Simulation summary

## monoclinic MnCoBO5 [P21/c]
r²SCAN+U results
cell volume V (32 atoms): 272.6 Å³

## CdSnBr4 [P4/nmm]
rVV10 results
cell volume V: 400.2 Å³
number of atoms in the cell: 12

## trigonal Au9Pt2Li [P-3m1]
hybrid DFT (HSE06) results
cell volume V (Z = 1): 201.9 Å³

## hexagonal FeZn4LuO7 [P63/mmc]
PBE+U results
cell volume V (Z = 2): 325.8 Å³

## cubic Pd3SrB [Pm-3m]
DFT (r2SCAN) results
cell volume V (Z = 1): 82.80 Å³

## cubic GaH3 (gallium(III) hydride) [Fd-3m]
revPBE+D3(BJ) results
cell volume V (64 atoms): 803.6 Å³

## tetragonal CoNbSi [P4/nmm]
DFT (r2SCAN) results
cell volume V: 80.13 Å³
number of atoms in the cell: 6
volume per atom: 13.35 Å³

## orthorhombic SnInSiN3 [Pmn21]
r²SCAN+rVV10 results
cell volume V (36 atoms): 512.3 Å³